Simulation summary

Al2MnO4 (Imma) / r2SCAN+U / manganese phonon band centre: 230 1/cm / aluminum phonon band centre: 411 1/cm / oxygen phonon band centre: 482 1/cm
AgO14P4Ru2 (P-1) / r²SCAN / silver phonon band centre: 65 1/cm / ruthenium phonon band centre: 259 1/cm / phosphorus phonon band centre: 620 1/cm / oxygen phonon band centre: 519 1/cm
pseudowollastonite (CaSiO3) (C2/c) / r²SCAN / calcium phonon band centre: 201 1/cm / silicon phonon band centre: 595 1/cm / oxygen phonon band centre: 483 1/cm
CaYP7O20 (C2/c) / r²SCAN / calcium phonon band centre: 229 1/cm / yttrium phonon band centre: 192 1/cm / phosphorus phonon band centre: 642 1/cm / oxygen phonon band centre: 523 1/cm
CaN2SrZn (I4mm) / r²SCAN / strontium phonon band centre: 148 1/cm / calcium phonon band centre: 182 1/cm / zinc phonon band centre: 186 1/cm / nitrogen phonon band centre: 402 1/cm
CaI4Sn (C2/m) / r2SCAN+rVV10 / calcium phonon band centre: 162 1/cm / tin phonon band centre: 80 1/cm / iodine phonon band centre: 70 1/cm
Bi12FeO20 (I222) / r2SCAN+U / bismuth phonon band centre: 103 1/cm / iron phonon band centre: 291 1/cm / oxygen phonon band centre: 358 1/cm
KAsO2 (Pbcm) / r²SCAN / potassium phonon band centre: 132 1/cm / arsenic phonon band centre: 223 1/cm / oxygen phonon band centre: 402 1/cm
F6GaPd (P-1) / r²SCAN / palladium phonon band centre: 227 1/cm / gallium phonon band centre: 246 1/cm / fluorine phonon band centre: 317 1/cm
LT-Mo2O8Zr / r²SCAN / zirconium phonon band centre: 216 1/cm / molybdenum phonon band centre: 297 1/cm / oxygen phonon band centre: 422 1/cm
Cs3O8Ta (I-42m) / r²SCAN / cesium phonon band centre: 62 1/cm / tantalum phonon band centre: 186 1/cm / oxygen phonon band centre: 403 1/cm
Ag2O7S2 (P-1) / r²SCAN / silver phonon band centre: 71 1/cm / sulfur phonon band centre: 652 1/cm / oxygen phonon band centre: 495 1/cm
CuGdS2 (P21/c) / r²SCAN / gadolinium phonon band centre: 104 1/cm / copper phonon band centre: 117 1/cm / sulfur phonon band centre: 244 1/cm
Sc3AsSe2 (Immm) / r²SCAN / scandium phonon band centre: 179 1/cm / arsenic phonon band centre: 180 1/cm / selenium phonon band centre: 153 1/cm
AsS3Y (Ama2) / r2SCAN+rVV10 / yttrium phonon band centre: 144 1/cm / arsenic phonon band centre: 168 1/cm / sulfur phonon band centre: 222 1/cm
Ag3F12Zn4 (Im-3) / r²SCAN / phonon band center: 212 1/cm / Debye temperature θD from the average phonon frequency: 407 K / largest phonon band gap: 0 1/cm / zero-point vibrational energy: 39.5 meV/atom / specific heat at constant volume at 298 K: 0.524 J/(g K)
Ag2SSe2Sn (Cmc21) / r2SCAN+rVV10 / silver phonon band centre: 70 1/cm / tin phonon band centre: 136 1/cm / selenium phonon band centre: 142 1/cm / sulfur phonon band centre: 234 1/cm
SrNi2TeO6 (R3) / r2SCAN+U / strontium phonon band centre: 149 1/cm / nickel phonon band centre: 210 1/cm / tellurium phonon band centre: 253 1/cm / oxygen phonon band centre: 447 1/cm
AgO8P2Rh (P-1) / r²SCAN / silver phonon band centre: 127 1/cm / rhodium phonon band centre: 270 1/cm / phosphorus phonon band centre: 585 1/cm / oxygen phonon band centre: 499 1/cm
CdCsO9P3 (Pnma) / r²SCAN / cesium phonon band centre: 62 1/cm / cadmium phonon band centre: 128 1/cm / phosphorus phonon band centre: 632 1/cm / oxygen phonon band centre: 512 1/cm
In3Ni2 (P-3m1) / r²SCAN / nickel phonon band centre: 159 1/cm / indium phonon band centre: 123 1/cm